Simulation summary

MgZrNiIr in F-43m / r2SCAN / λ at the reflectance dip: 580 nm / reflectance at the dip minimum: 36 %
Hf2CN in R-3m / r2SCAN / λ at the reflectance dip: 470 nm / reflectance at the dip minimum: 16 %